crystal; space group; method; n-type Fermi surface complexity factor N_v*K* from HSE06; HSE06 electron effective mass along the lightest direction [m_0]; m_e* (HSE06, heaviest direction) [m_0]; minimum vertical separation between the two lowest conduction bands near the CBM (HSE06) [eV]; assured n-type complexity factor calculated with the HSE06 hybrid functional; assured HSE06 electron DOS effective mass [m_0]
trigonal ordered Cd0.25Zn0.75O; P3m1, no. 156; hybrid DFT (HSE06); 1; 0.23; 0.25; 2.36; 1; 0.24
monoclinic Ba3Ca2Si2N6; C2/c, no. 15; hybrid DFT (HSE06); 1; 0.47; 0.86; 0.54; 1; 0.56
CuAu-I Ga0.5Al0.5As; -; hybrid DFT (HSE06); 2.2; 0.17; 0.17; 0.10; 2.2; 0.29
CsGaS2-mC16; C2/c; hybrid DFT (HSE06); 1.1; 0.33; 0.72; 0.32; 1; 0.33